With DFT-PBEsol, we obtain for NbIrGa (P-62m) a mean density of states in a window of roughly ±0.2 eV centred on EF of 0.377 states/eV per atom, a polycrystalline shear modulus in the Voigt-Reuss-Hill approximation of 105.3 GPa, a polycrystalline Young's modulus (Hill) of 274.5 GPa, a c11 of 401.3 GPa, a c12 of 191.9 GPa and a c13 of 138.8 GPa. With vdW-DF-cx, we obtain for LaPtSi (I4_1md) (-1% biaxial strain in the (001) plane) a mean density of states in a window of roughly ±0.2 eV centred on EF of 0.628 states/eV per atom, a strain energy Es of 2.146 meV/atom and a mean in-plane normal stress in the tension-positive convention of -1.542 GPa. With MS0, we obtain for Sr2IrRhZn4 (Amm2) a mean density of states in a window of roughly ±0.2 eV centred on EF of 0.497 states/eV per atom. Calculations on In2Al2N3As (Pmm2) (on the lattice of Ga2Al2N3As) with DFT-HSE06 yield a mean density of states in a window of roughly ±0.2 eV centred on EF of 0.062 states/eV per atom. Calculations on Pd5SnSi (P4/mmm) with OFR2 yield a mean density of states in a window of roughly ±0.2 eV centred on EF of 0.145 states/eV per atom. With DFT-r2SCAN, we obtain for Nb2Os (P-3m1) a mean density of states in a window of roughly ±0.2 eV centred on EF of 0.391 states/eV per atom. Calculations on the (110) surface of Sc2AsSb (P4/mmm) (16.9 Å film) with optB86b-vdW yield a mean density of states in a window of roughly ±0.2 eV centred on EF of 0.116 states/eV per atom. Calculations on Sc2Ru3Co (R-3m) (+2% uniaxial strain along [0001], other dimensions held) with DFT (LDA) yield a mean density of states in a window of roughly ±0.2 eV centred on EF of 0.951 states/eV per atom, a max. atomic spin moment ms of 0.000 μ_B, a strain energy Es of 5.846 meV/atom and a uniaxial stress (tension positive) of 6.143 GPa.